Calculated properties

Within r²SCAN+rVV10, 1:2 ordered perovskite Ba₃MgNb₂O₉(01-11) covered by antifluorite Ir₂P(100) (remark: this method failed a lab check: work of separation) is found to have a work of separation of 3.35 J m-2.
Within r²SCAN+rVV10, Pnma Co2Si(001) on F-43m SiC(110) (remark: this method failed a lab check: work of separation) is found to have a work of separation of 3.44 J m-2.